Within r²SCAN, orthorhombic SrZn(AsO4)(OH) (P2_12_12_1) is found to have an elastic constant (C44) of 33.6 GPa, an elastic constant (C55) of 35.4 GPa and an elastic constant (C66) of 46.6 GPa.
Within r²SCAN, orthorhombic MgGeN2 (Pna2_1) is found to have an elastic constant (C11) of 285 GPa, an elastic constant (C12) of 128 GPa, an elastic constant (C13) of 78.0 GPa, an elastic constant (C22) of 277 GPa, an elastic constant (C23) of 101 GPa and an elastic constant (C33) of 290 GPa.
VOF (P21) was studied in r²SCAN+U, where its elastic constant (C11) equals 204 GPa, its elastic constant (C12) equals 144 GPa, its elastic constant (C13) equals 127 GPa, its elastic constant (C22) equals 208 GPa, its elastic constant (C23) equals 129 GPa and its elastic constant (C33) equals 330 GPa.
orthorhombic Rh2Ga (Pnma) was studied in r²SCAN, where its elastic constant (C44) equals 103 GPa, its elastic constant (C55) equals 69.6 GPa and its elastic constant (C66) equals 88.7 GPa.
Within r²SCAN, orthorhombic Tb3NiSi2 (Pnma) is found to have an elastic constant (C11) of 155 GPa, an elastic constant (C12) of 55.7 GPa, an elastic constant (C13) of 52.3 GPa, an elastic constant (C22) of 148 GPa, an elastic constant (C23) of 63.8 GPa and an elastic constant (C33) of 108 GPa.
Within r²SCAN+rVV10, monoclinic SrCa2SnSe4 (P2/m) is found to have an elastic constant (C44) of 42.7 GPa, an elastic constant (C55) of 42.7 GPa, an elastic constant (C66) of 31.3 GPa, an elastic constant (C15) of -14.0 GPa, an elastic constant (C25) of 13.4 GPa and an elastic constant (C35) of 0.7 GPa.
monoclinic Ru2PdPt8 (C2/m) was studied in r²SCAN, where its elastic constant (C11) equals 384 GPa, its elastic constant (C12) equals 217 GPa, its elastic constant (C13) equals 183 GPa, its elastic constant (C22) equals 371 GPa, its elastic constant (C23) equals 212 GPa and its elastic constant (C33) equals 391 GPa.
Within r²SCAN, monoclinic Co2Rh5Pt5 (C2/m) is found to have an elastic constant (C44) of 135 GPa, an elastic constant (C55) of 149 GPa, an elastic constant (C66) of 144 GPa, an elastic constant (C15) of -7.5 GPa, an elastic constant (C25) of 4.3 GPa and an elastic constant (C35) of -6.2 GPa.
triclinic C5H5BF3NO (P-1) was studied in r²SCAN+rVV10, where its elastic constant (C45) equals -1.0 GPa, its elastic constant (C46) equals 2.2 GPa and its elastic constant (C56) equals 1.3 GPa.
Within r²SCAN, orthorhombic K3Gd(BO3)2 (Pnnm) is found to have an elastic constant (C11) of 71.4 GPa, an elastic constant (C12) of 55.8 GPa, an elastic constant (C13) of 37.6 GPa, an elastic constant (C22) of 184 GPa, an elastic constant (C23) of 65.8 GPa and an elastic constant (C33) of 178 GPa.
tetragonal HfMoSn4 (I4/mcm) was studied in r²SCAN, where its elastic constant (C11) equals 186 GPa, its elastic constant (C12) equals 56.1 GPa, its elastic constant (C13) equals 63.1 GPa, its elastic constant (C33) equals 215 GPa, its elastic constant (C44) equals 59.4 GPa and its elastic constant (C66) equals 70.5 GPa.
Within r²SCAN, Hf2Zn2In (Cmmm) is found to have an elastic constant (C11) of 197 GPa, an elastic constant (C12) of 70.1 GPa, an elastic constant (C13) of 91.7 GPa, an elastic constant (C22) of 206 GPa, an elastic constant (C23) of 77.2 GPa and an elastic constant (C33) of 177 GPa.
Within r²SCAN, Co2MnAl (Fm-3m) is found to have an elastic constant (C11) of 290 GPa, an elastic constant (C12) of 152 GPa and an elastic constant (C44) of 170 GPa.
Within r²SCAN, orthorhombic WMnCo (Imma) is found to have an elastic constant (C11) of 445 GPa, an elastic constant (C12) of 109 GPa, an elastic constant (C13) of 158 GPa, an elastic constant (C22) of 500 GPa, an elastic constant (C23) of 129 GPa and an elastic constant (C33) of 458 GPa.
Within r²SCAN+U and HSE06, monoclinic Fe3B7O14 (Cc) is found to have an elastic constant (C11) of 325 GPa, an elastic constant (C12) of 102 GPa, an elastic constant (C13) of 62.9 GPa, an elastic constant (C22) of 325 GPa, an elastic constant (C23) of 68.0 GPa and an elastic constant (C33) of 219 GPa.
Within r²SCAN, rhombohedral Ag6MoF12 (R-3) is found to have an elastic constant (C15) of 1.1 GPa.
monoclinic C8H8FNO (Cc) was studied in r²SCAN+rVV10, where its elastic constant (C44) equals 3.0 GPa, its elastic constant (C55) equals 2.0 GPa, its elastic constant (C66) equals 12.9 GPa, its elastic constant (C15) equals -0.6 GPa, its elastic constant (C25) equals -0.3 GPa and its elastic constant (C35) equals -3.6 GPa.
Within r²SCAN, Mg2ZnTeO6 (R3) is found to have an elastic constant (C11) of 271 GPa, an elastic constant (C12) of 117 GPa, an elastic constant (C13) of 77.7 GPa, an elastic constant (C33) of 242 GPa, an elastic constant (C44) of 50.2 GPa and an elastic constant (C14) of 23.0 GPa.
orthorhombic GdMn2O5 was studied in r²SCAN+U, where its elastic constant (C44) equals 96.9 GPa, its elastic constant (C55) equals 80.6 GPa and its elastic constant (C66) equals 78.2 GPa.
Within r²SCAN, monoclinic MgSnP2O7 (P2_1/c) is found to have an elastic constant (C11) of 126 GPa, an elastic constant (C12) of 33.9 GPa, an elastic constant (C13) of 31.3 GPa, an elastic constant (C22) of 101 GPa, an elastic constant (C23) of 20.4 GPa and an elastic constant (C33) of 76.3 GPa.
Within r²SCAN+rVV10, hexagonal ZrI3 (P6_3/mcm) is found to have an elastic constant (C11) of 24.2 GPa, an elastic constant (C12) of 6.1 GPa, an elastic constant (C13) of 6.7 GPa, an elastic constant (C33) of 67.2 GPa and an elastic constant (C44) of 10.8 GPa.
tetragonal Hf2Pd3Zn (P4mm) was studied in r²SCAN, where its elastic constant (C11) equals 197 GPa, its elastic constant (C12) equals 156 GPa, its elastic constant (C13) equals 116 GPa, its elastic constant (C33) equals 279 GPa, its elastic constant (C44) equals 60.7 GPa and its elastic constant (C66) equals 111 GPa.
Within r²SCAN, tetragonal BaIr2GaSn (P4/nmm) is found to have an elastic constant (C11) of 165 GPa, an elastic constant (C12) of 71.8 GPa, an elastic constant (C13) of 88.1 GPa, an elastic constant (C33) of 143 GPa, an elastic constant (C44) of 39.0 GPa and an elastic constant (C66) of 41.5 GPa.
orthorhombic CaPtGa2 (Cmcm) was studied in r²SCAN, where its elastic constant (C44) equals 34.5 GPa, its elastic constant (C55) equals 64.7 GPa and its elastic constant (C66) equals 27.9 GPa.